DFT-r2SCAN predicts that BaGa4Sb2O12 [I4/m, no. 87] (temp. 600 K) has a phononic part of the thermal conductivity for heat flow along the crystallographic a axis of 2.6 W/mK, a lattice thermal conductivity κ_l in the b direction of 2.6 W/mK and a LTC along the c-axis of 3.9 W/mK.
r²SCAN+U gives NiRhO2 [R-3m, no. 166] a d_NN(Rh–O) of 1.90 Å and a d_NN(Ni–O) of 1.98 Å.
DFT-r2SCAN gives HoPd2Ge [Pnma, no. 62] a compression modulus of 131 GPa.
DFT-r2SCAN predicts that Sr2SnS5 [P21212] has a number of 5s electrons per tin atom in filled states of 1.2, a barycentre of the filled part of the Sn 5s band referenced to the valence band edge E_v of -7.75 eV, a number of 5p electrons per tin atom in filled states of 1.9, a number of 3p electrons per sulfur atom in filled states of 4.9 and a barycentre of the filled part of the S 3p band referenced to the valence band edge E_v of -2.04 eV.
DFT-r2SCAN predicts that LaPt2As2 [P4/nmm, no. 129] has an interband part of Im ε(ω) at a photon energy of 3 eV of 12 and an interband part of Im ε(ω) at a photon energy of 5 eV of 8.6.
DFT-r2SCAN predicts that Ti4GeC2 [Cmcm] has a modulus of rigidity (G) of 118 GPa, a Young's modulus of elasticity of 292 GPa, a ν of 0.24, a mass density of 5.30 g cm⁻³, an inverse volume compressibility of 186 GPa and a universal elastic anisotropy index of 0.35.
DFT-r2SCAN gives Zr3Pt/HfO2 (remark: a learned potential made the glass; this method failed a lab check: effective work function on HfO₂) an effective work function (EWF) of 3.475 eV.
DFT-r2SCAN predicts that Y2MnAl3 [P63/mmc, no. 194] has a ħω_p (intraband, unscreened) of 3.11 eV, a lowest bare plasma energy over all polarisations of 2.82 eV, an energy of the lowest plasmon mode of 14.43 eV, a plasmonic quality factor −ε_1/ε_2 at 633 nm of 0.01, a solar absorptivity of the opaque material of 43 % and a T_lum (film thickness 10 nm) of 23 %.
r²SCAN with HSE06 band edges predicts that an oxygen vacancy (V_O) in SrGa2As2O7 [R32, no. 155] (Wyckoff site 3b, x = 0, y = 0, z = 0.5, growth conditions minimizing the defect formation energy) (remark: further charges may be stable; The perfect crystal gains by a distortion that a defect or a carrier set off in another calculation, so it is probably unstable at 0 K, and these numbers are for the undistorted form) has a defect formation energy E^f for a mid-gap Fermi level of 1.11 eV.
DFT-r2SCAN gives the TmIrSn (0001) surface [P-62m, no. 189] (Tm3Ir-terminated, with Ir2Sn3 beneath and, on the other side, Ir2Sn3-terminated, with Tm3Ir beneath) a mean surface energy γ of 1.61 J/m2 and a mean tensile surface stress averaged over in-plane directions of 0.8 N/m.
DFT-r2SCAN gives lithium monosilicide [I41/a, no. 88] a principal EFG component V_zz at the Li site of 0.05 ×10²¹ V/m², a principal EFG component V_zz at the Si site of -3.86 ×10²¹ V/m² and a Si quadrupolar asymmetry parameter η_Q of 0.12.
DFT-HSE06 gives C30H38O6 [P-1, no. 2] a calculated band-gap energy of 2.65 eV.
DFT-r2SCAN predicts that a substitutional strontium impurity at the barium site (Sr_Ba) (10-fold site) in Ba3VO5 [I4/mcm, no. 140] (1 out of 12) has an a of 7.251 Å, a lattice parameter c of 11.88 Å, a ⟨d⟩ from the doped site to its 10 NNs of 3.021 Å and a ΔV_atom/V_atom of -0.532 %.
r²SCAN+rVV10 gives FrCmTe2 [R-3m] an electron density-of-states effective mass of 0.87 m_e, an effective DOS N_c (T = 300 K) of 2e+19 per cm³, an energy difference from the first conduction band to the next with the same spin of 0.23 eV, a hole effective mass m_p* of 0.69 m_e, a DOS effective mass m*_DOS (holes) of 1.1 m_e and a 300 K effective density of valence-band states N_V of 2.9e+19 per cm³.
PET-OMAD-S (machine-learned potential) gives LaAg5Se4 [C2/m, no. 12] a VRH shear modulus G of 6.52 GPa, a Young's modulus E in the Hill approximation of 18.67 GPa, a Poisson's ratio (Voigt–Reuss–Hill average) of 0.431, a longitudinal sound speed in the polycrystalline material of 2.756 km/s, a transverse sound velocity v_t of the polycrystalline aggregate of 0.957 km/s and a Debye temperature from elastic constants of 113.6 K.
DFT-r2SCAN gives PdPt3Zn [P21/m, no. 11] a calculated band-gap energy of 0.00 eV.
DFT-PBEsol predicts that K2NbAsO6 [Fm-3m] has a formation energy per atom of -2.03 eV per atom.
DFT-PBEsol gives pyrochlore Lu2V2O7 (-1.2% axial strain in the [110] direction) a lowest zone-centre optic mode frequency (negative when imaginary) of -316.4 cm^-1.
r²SCAN's bands fitted to HSE06's (with spin-orbit coupling) gives CaMg4SnBi2 [Amm2, no. 38] a SOC-included HSE06 gap of the input bands of 0.12 eV.
r²SCAN+U predicts that LaMn3Ti4O12 [Im-3, no. 204] has a color coordinate L* of 50, a CIELAB a* of -1, a CIELAB b* of 3 and a chroma (C*_ab) of 3.
DFT-HSE06 gives NaGaO2 [R-3m] a calculated band-gap energy of 5.03 eV.
MVS predicts that SrAgIn [Imm2, no. 44] (biaxial ε_∥ = -1.5%, (001) plane) has a density of electronic states g(E) within roughly 0.2 eV on either side of the Fermi level of 0.517 states/eV per atom.
HSE06+SOC predicts that BaSn3Te4 [Cmmm, no. 65] has a ratio of electrical conductivity to relaxation time at 300 K without doping of 0.00018 ×10¹⁸ per Ω m s, a ratio of electrical conductivity to relaxation time at 600 K without doping of 0.033 ×10¹⁸ per Ω m s and a ratio of electrical conductivity to relaxation time at 900 K without doping of 0.31 ×10¹⁸ per Ω m s.
DFT-r2SCAN predicts that BaNi6As2 [P4/mmm, no. 123] has a log-log slope of magnetic moment versus volume of 0.36 and an inverse volume compressibility of 90.5 GPa.